First-principles data

We ran PBEsol+DMFT on Sc5FeZn4 in P4/mmm and found that its Sommerfeld coefficient γ is 18.96 mJ/(mol K²). We ran r2SCAN on Ni2Rh3Pt8 in P-1 and found that its E_hull is 29 meV atom⁻¹, its cohesive energy of the solid is 5.51 eV/atom, its N(EF) is 1.22 per eV per atom, its bare linear specific-heat coefficient γb is 37.6 mJ/(mol K²), its crystal density is 17.62 g/cm^3 and its formation energy with SOC is -0.044 eV/atom. We ran self-consistent phonons (a learned potential corrected by r2SCAN+rVV10, on DFT's structure as the potential relaxed it when warm) on CoAsTe in P2_13 (temperature: 300) and found that its SCPH vibrational entropy S_vib at 300 K (r2SCAN-corrected potential) is 87.3 J/(mol K), its dynamical stabilization temperature (SCPH, r2SCAN-corrected potential) is 0.0 K and its anharmonicity score at 300 K for classical nuclei from SCPH with an r²SCAN-corrected ML potential is 0.14. When Sr2MgNi3As4 in P-4m2 is calculated with r2SCAN, the E_hull is 80 meV atom⁻¹, the cohesive energy of the solid is 3.83 eV/atom, the N(EF) is 0.40 per eV per atom, the bare linear specific-heat coefficient γb is 9.3 mJ/(mol K²) and the crystal density is 6.09 g/cm^3. We ran r2SCAN on Rh7In3 in C2/m and found that its E_hull is 92 meV atom⁻¹, its cohesive energy of the solid is 4.75 eV/atom, its N(EF) is 0.98 per eV per atom, its bare linear specific-heat coefficient γb is 23.2 mJ/(mol K²) and its crystal density is 11.46 g/cm^3. We ran r2SCAN on CoPtSi in F-43m and found that its lowest zone-center optical phonon frequency (negative if imaginary) is 235.7 cm^-1, its directionally averaged linear coefficient of thermal expansion (CTE) at 300 K is 7.158 10⁻⁶/K, its mean Gruneisen parameter ⟨γ⟩ (300 K) is 1.748, its heat capacity at constant pressure (300 K) is 67.59 J/(mol K) and its entropy (298.15 K) is 80.37 J/(mol K). When amorphous tin silicon indium oxide (Sn0.55Si0.28In0.17O1.915) is calculated with r2SCAN+rVV10 (remark: a learned potential made the glass), the vibrational entropy at 300 K is 2.24 k_B per atom and the zero-point energy is 77.5 meV atom⁻¹. When Ti2GaC in R3m is calculated with PBEsol+DMFT, the Sommerfeld coefficient γ is 3.104 mJ/(mol K²). We ran r2SCAN on Y4Rh4Ga in C2/m and found that its E_hull is 31 meV atom⁻¹, its cohesive energy of the solid is 5.44 eV/atom, its N(EF) is 0.52 per eV per atom, its bare linear specific-heat coefficient γb is 11.16 mJ/(mol K²) and its crystal density is 7.48 g/cm^3. When BaLaRh2Sb2 in P-3m1 is calculated with r2SCAN+rVV10, the E_hull is 95 meV atom⁻¹, the cohesive energy of the solid is 4.87 eV/atom, the N(EF) is 0.76 per eV per atom, the bare linear specific-heat coefficient γb is 10.80 mJ/(mol K²), the crystal density is 7.49 g/cm^3 and the formation energy with SOC is -0.925 eV/atom. When TaCuAl in Amm2 is calculated with r2SCAN, the E_hull is 36 meV atom⁻¹, the cohesive energy of the solid is 5.44 eV/atom, the N(EF) is 0.40 per eV per atom, the bare linear specific-heat coefficient γb is 2.85 mJ/(mol K²), the crystal density is 10.47 g/cm^3 and the formation energy with SOC is -0.296 eV/atom. When BaPd3Al2 in P6/mmm is calculated with r2SCAN, the E_hull is 19 meV atom⁻¹, the cohesive energy of the solid is 4.39 eV/atom, the N(EF) is 0.26 per eV per atom, the bare linear specific-heat coefficient γb is 3.72 mJ/(mol K²) and the crystal density is 7.32 g/cm^3.